Computed values

## calcium sulfide [Fm-3m], lattice parameters set to SrS values
DFT (PBEsol) results
average nearest-neighbour interatomic distance: 2.989 Å
avg. NN distance at the Ca site (6 neighbors): 2.989 Å

## ordered PtGe0.5Si0.5 [Pmn2_1], (100)-oriented surface, 5.5 Å thick film
DFT (PBEsol) results
average nearest-neighbour interatomic distance: 2.406 Å
film thickness measured between the outermost atomic centers: 3.830 Å
min. internuclear distance: 2.364 Å

## wurtzite Si0.5Ge0.5 [P6_3mc], +3.6% equibiaxial strain in (0001), other strain components zero
r2SCAN meta-GGA results
average nearest-neighbour interatomic distance: 2.438 Å
shortest Ge–X distance (X in the first shell): 2.438 Å
longest Ge–neighbour distance in the first coordination sphere: 2.464 Å